Computed values

Q: What does r2SCAN with HSE06 band edges give for a copper interstitial in 2H-copper scandium oxide (space group P63/mmc) (in the growth regime where the defect forms most readily) (remark: further charges may be stable)?
A: The charge-state +1 formation energy (E_F at the VB maximum) is 0.46 eV and the charge-state -1 formation energy (E_F at the VB maximum) is 5.70 eV.